First-principles data

Formula & Symmetry & Method & Result \\
\hline
Sc$_{8}$CP$_{3}$S$_{3}$ & R$\bar{3}$m, rhombohedral & r²SCAN & volume of the unit cell (hexagonal axes, Z = 3) 842.0 Å³; volume per atom 18.71 Å³ \\
yttrium indium nitride (Y$_{3}$InN) & Pm$\bar{3}$m, cubic & r²SCAN & conventional cell volume (5 atoms) 111.2 Å³ \\
barium strontium zirconium sulfide (BaSrZr$_{2}$S$_{6}$) & P$\bar{6}$m2, hexagonal & GGA-PBEsol & volume of the unit cell 239.6 Å³; number of atoms in the cell 10; volume per atom 23.96 Å³ \\
Ag$_{2}$HgPbS$_{2}$Te$_{2}$ & Aem2, orthorhombic & GGA-PBEsol & unit cell volume 921.7 Å³; number of atoms in the cell 32 \\
Mn-Au compound MnAu$_{2}$ & I4/mmm, tetragonal & GGA-PBE & unit cell volume (6 atoms) 101.3 Å³ \\
Li2CoCl4 & Cmmm & PET-OMat-S (machine-learned potential) & cell volume 271.7 Å³; number of formula units Z 2 \\
BiGaO3 & Cmcm & HSE & unit cell volume (20 atoms) 271.2 Å³ \\
strontium palladium bismuth antimonide (Sr$_{2}$Pd$_{6}$BiSb) & C2/m, monoclinic & r²SCAN & unit cell volume (Z = 2) 462.2 Å³ \\
ScMgCu2 & Fm-3m & r²SCAN & conventional cell volume 255.4 Å³; number of formula units Z 4 \\
rock-salt MgSe & Fm-3m & GGA-PBEsol & cell volume V (8 atoms) 161.7 Å³ \\
Sr$_{2}$IrSiSe$_{6}$ & P2$_{1}$, monoclinic & r²SCAN & unit cell volume (Z = 2) 528.4 Å³; volume per atom 26.42 Å³ \\
zirconium niobium cobalt germanide (Zr$_{2}$NbCo$_{4}$Ge$_{4}$) & Imm2, orthorhombic & GGA-PBEsol & conventional cell volume 312.1 Å³; number of atoms in the cell 22 \\